Simulation summary

| Formula | Symmetry | Case | Method | Result |
|---|---|---|---|---|
| BCTi₂ | Cmcm | - | DFT (LDA) | net magnetic moment 0.00 μB/atom |
| Ca3Bi2 | R-3c | on the lattice of Sr3Bi2 | DFT-HSE06 | theoretical smallest direct gap 0.879 eV |
| pseudocubic P₄Si₃ | P4̄3m | - | DFT-HSE06 | theoretical band gap 1.01 eV |
| InRh₃Zn₂ | P4/mmm | - | DFT-r2SCAN | elastic constant (C11) 264 GPa; elastic constant (C12) 147 GPa; elastic constant (C13) 148 GPa; elastic constant (C33) 276 GPa; elastic constant (C44) 103 GPa; elastic constant (C66) 107 GPa |
| Y4Sb3 | I-43d | (100) surface | r²SCAN+rVV10 | surface energy 1.06 J/m2 |
| NiCO3 | R-3c | at 600 K | r²SCAN+U | cubic forces at classical thermal displacements percent of harmonic 17; four phonon percent of heat carrying phonons scattering 13; tunnelling percent of conductivity 6 |
| F₈Nb₂O | P2/c | vacancy on the F sublattice (V_F), site 4g at 0.46 0.1 0.08, in the growth that favours it most | r²SCAN+rVV10 with HSE06 band edges | formation energy with Fermi level in mid gap -0.84 eV |
| Al₂NiRh | Fm3̄m | - | MACE-MPA-0 (machine-learned potential) | volume 13.0 Å³/atom |